DFT results

| crystal | symmetry | method | remark | result |
|---|---|---|---|---|
| Sn$_{2}$ZnY | P4/mmm | r²SCAN | - | E_above_hull 106 meV atom⁻¹; cohesive energy E$_{c}$ 3.44 eV atom⁻¹; DOS at E$_{F}$ 0.47 per eV per atom; γ$_{bare}$ 4.44 mJ/(mol K²); volumetric mass density 7.03 g/cm3; ΔH$_{f}$ (incl. SOC) -0.409 eV atom⁻¹ |
| InMnLa$_{2}$S$_{5}$ | Cmc2$_{1}$ | r²SCAN | - | E_above_hull 101 meV atom⁻¹; cohesive energy E$_{c}$ 4.84 eV atom⁻¹; DOS at E$_{F}$ 0.29 per eV per atom; γ$_{bare}$ 6.12 mJ/(mol K²); volumetric mass density 4.90 g/cm3 |
| Ru$_{5}$Nb$_{2}$MgB$_{2}$ | P4/mbm | r²SCAN | - | E_above_hull 20 meV atom⁻¹; cohesive energy E$_{c}$ 6.25 eV atom⁻¹; DOS at E$_{F}$ 0.54 per eV per atom; γ$_{bare}$ 12.7 mJ/(mol K²); volumetric mass density 9.42 g/cm3 |
| Al$_{2}$PdO$_{4}$ | P2/m | PET-MAD, harmonic, at constant volume, on a structure that the potential relaxed and DFT didn't | - | harmonic heat capacity at 298 K by a learned potential 118.3 J/(mol K) |
| GaScSr$_{2}$Se$_{5}$ | Cmc2$_{1}$ | r2SCAN+rVV10 | - | phonon entropy S$_{ph}$(50 K) 42.3 J/(mol K); phonon entropy S$_{ph}$(100 K) 127.8 J/(mol K); phonon entropy S$_{ph}$(200 K) 255.6 J/(mol K); phonon entropy S$_{ph}$(298 K) 339.3 J/(mol K); phonon entropy S$_{ph}$(600 K) 492.3 J/(mol K); phonon entropy S$_{ph}$(1000 K) 605.7 J/(mol K) |
| SrAu2P4 | Fddd | r²SCAN | - | Cv (T = 50 K) 63.0 J/(mol K); Cv (T = 100 K) 99.4 J/(mol K); Cv (T = 200 K) 140.0 J/(mol K); Cv (T = 298 K) 156.1 J/(mol K); Cv (T = 600 K) 169.4 J/(mol K); Cv (T = 1000 K) 172.9 J/(mol K) |
| In$_{2}$YbP$_{2}$ | R$\bar{3}$m | r²SCAN | - | E_above_hull 0.0 meV atom⁻¹; cohesive energy E$_{c}$ 3.50 eV atom⁻¹; DOS at E$_{F}$ 0.06 per eV per atom; γ$_{bare}$ 0.75 mJ/(mol K²); volumetric mass density 6.35 g/cm3; ΔH$_{f}$ (incl. SOC) -0.769 eV atom⁻¹ |
| amorphous Al59Si24Li17 oxide | - | r2SCAN+rVV10 | a learned potential made the glass | vibrational entropy (300 K) 1.67 k_B per atom; vibrational zero-point energy 92.9 meV atom⁻¹ |
| AlCoRuNb | F$\bar{4}$3m | PBEsol+DMFT | - | electronic specific-heat coefficient γ 18.868 mJ/(mol K²) |
| Bi$_{2}$Zn$_{2}$Ba$_{2}$O | P6$_{3}$/mmc | r2SCAN+rVV10 | - | Cv (T = 50 K) 81.9 J/(mol K); Cv (T = 100 K) 130.2 J/(mol K); Cv (T = 200 K) 158.2 J/(mol K); Cv (T = 298 K) 166.6 J/(mol K); Cv (T = 600 K) 172.2 J/(mol K); Cv (T = 1000 K) 173.6 J/(mol K) |
| GaAgO$_{2}$ | C2/m | PET-OMAD-S (machine-learned potential) | - | α$_{V}$/3 (300 K) 7.954 ppm/°C; mean Gruneisen parameter ⟨γ⟩ (300 K) 1.226; constant-pressure heat capacity at 300 K 81.00 J/(mol K); entropy (298.15 K) 92.24 J/(mol K) |
| Zr13S24 | P-1 | r²SCAN | - | E_above_hull 16 meV atom⁻¹; cohesive energy E$_{c}$ 5.71 eV atom⁻¹; DOS at E$_{F}$ 0.34 per eV per atom; γ$_{bare}$ 29.2 mJ/(mol K²); volumetric mass density 3.82 g/cm3 |
| MoWTeSe$_{2}$S | P3m1 | r2SCAN+rVV10 | - | E_above_hull 80 meV atom⁻¹; cohesive energy E$_{c}$ 4.80 eV atom⁻¹; DOS at E$_{F}$ 0.05 per eV per atom; γ$_{bare}$ 0.78 mJ/(mol K²); volumetric mass density 7.83 g/cm3; ΔH$_{f}$ (incl. SOC) -0.553 eV atom⁻¹ |
| MgY$_{2}$Ge$_{2}$ | P4/mbm | r2SCAN, harmonic, at constant volume | - | r2SCAN harmonic phonon heat capacity at 298 K 118.0 J/(mol K) |
| Y$_{4}$SiAsTe$_{2}$ | P2/m | r2SCAN+rVV10 | - | E_above_hull 0.0 meV atom⁻¹; cohesive energy E$_{c}$ 5.35 eV atom⁻¹; DOS at E$_{F}$ 0.27 per eV per atom; γ$_{bare}$ 5.04 mJ/(mol K²); volumetric mass density 5.50 g/cm3; ΔH$_{f}$ (incl. SOC) -1.563 eV atom⁻¹ |
| ScNiAl2 | Cmcm | ab initio molecular dynamics (r2SCAN, at a learned potential's melting point) | - | AIMD enthalpy change on melting 115.2 kJ/mol; volume change on melting 5.4 %; volume of the solid at the calculated melting point from ab initio molecular dynamics 16.81 Å^3/atom; density ρ in the molten state at the predicted melting temperature (ab initio MD) 3.69 g/cm3; liquid-phase diffusion constant ⟨D⟩ averaged over all atoms at the computed melting point, from DFT-MD 1.9 10⁻⁵ cm²/s; electronic DOS at E$_{F}$ of the melt from ab initio molecular dynamics at the calculated melting temperature 0.57 per eV and atom |